At the SCAN level, cubic Sc2O3 (Ia-3) shows a unit-cell volume (Z = 16) of 945.6 Å³. According to rev-vdW-DF2, NbS2 (C2/m) has a unit-cell volume (6 atoms) of 113.5 Å³. At the r²SCAN level, TlYGeBr6 (P312) shows a unit-cell volume of 325.7 Å³ and a number of formula units Z of 1. According to GFN1-xTB (tight binding), Pb4SSeTe2 (Pmmm) has a unit-cell volume of 221.4 Å³ and a number of atoms in the cell of 8. According to HSE, InPd (P6/mmm) has a unit-cell volume (Z = 3) of 122.2 Å³. At the HSE level, SnNi2Sr2Si3 (Cm) shows a unit-cell volume of 628.1 Å³ and a number of formula units Z of 4. At the r²SCAN level, MnFeCo2 (Fm-3m) shows a unit-cell volume (16 atoms) of 184.0 Å³. According to r²SCAN, Hf3ScMg2N6 (C2/m) has a unit-cell volume of 270.5 Å³ and a number of atoms in the cell of 24. According to GGA-PBEsol, YZrInAl (P4mm) has a unit-cell volume (4 atoms) of 88.38 Å³. According to PET-OMAD-S+D3(BJ) (machine-learned potential), KRbNa2S2 (P4mm) has a unit-cell volume of 148.4 Å³ and a number of formula units Z of 1. At the GGA-PBEsol level, hcp Cu (P63/mmc) shows a unit-cell volume of 22.74 Å³ and a number of atoms in the cell of 2. At the r²SCAN level, Nb5Ag3 (Cmm2) shows a unit-cell volume of 282.7 Å³ and a number of formula units Z of 2. According to r²SCAN, MgLa2H8 (Immm) has a unit-cell volume (22 atoms) of 234.3 Å³ and a volume per atom of 10.65 Å³. According to PET-MAD-S 1.6+D3(BJ) (machine-learned potential), antifluorite Li2Te (Fm-3m) has a unit-cell volume of 264.7 Å³ and a number of atoms in the cell of 12. According to PET-OMAD-S (machine-learned potential), Cd2Be4S5Se (R3m) has a unit-cell volume (hexagonal axes, 36 atoms) of 641.8 Å³ and a volume per atom of 17.83 Å³. According to r2SCAN+U, Np2Rb5F12 (P-1) has a unit-cell volume of 382.8 Å³ and a number of formula units Z of 1. At the r2SCAN+U level, PuP2O7 (Pa-3) shows a unit-cell volume (40 atoms) of 688.4 Å³ and a volume per atom of 17.21 Å³. At the HSE level, MgCdZn3O5 (R3m) shows a unit-cell volume (hexagonal axes) of 381.2 Å³ and a number of formula units Z of 3. According to MACE-MPA-0+D3(BJ) (machine-learned potential), Ga3In9Se9Te2S (P31m) has a unit-cell volume (24 atoms) of 701.6 Å³. At the r2SCAN+rVV10 level, Rh2Pb3Se3 (R-3) shows a unit-cell volume (hexagonal axes, Z = 6) of 1165 Å³. At the r²SCAN level, Ni2LaCa3 (C2/m) shows a unit-cell volume of 699.1 Å³, a number of formula units Z of 4 and a volume per atom of 29.13 Å³. According to PBE0, Cs2KYH6 (Fm-3m) has a unit-cell volume (Z = 4) of 894.8 Å³. At the MACE-MPA-0 (machine-learned potential) level, InGaAlP3 (P3m1) shows a unit-cell volume of 136.2 Å³, a number of atoms in the cell of 6 and a volume per atom of 22.70 Å³. According to SevenNet-0 (machine-learned potential), Ag4Tl4S6TeSe (P1) has a unit-cell volume of 444.9 Å³, a number of formula units Z of 1 and a volume per atom of 27.81 Å³.